First-principles data

With r²SCAN, we obtain for C15 YNi2 a magnetic moment of 0.0 μ_B/atom.